DFT results

Al5C3N (P63mc), Tb on Al's site, site 2a at 0 0 0.19, in the growth that favours it most
functional: r2SCAN with HSE06 band edges
ΔEf(q = 0) with the Fermi energy at the VBM: 1.18 eV

pyrochlore Pu2Zr2O7
functional: r²SCAN
calculated bandgap: 0.81 eV

Nb2CSi (#44)
functional: r²SCAN
enthalpy of formation: -0.29 eV/atom

intermetallic Mn3ReAl2 (#38)
functional: MACE-MPA-0 (machine-learned potential)
transverse acoustic velocity vT in polycrystalline form: 3.229 km/s
Debye temperature from elastic constants: 459.9 K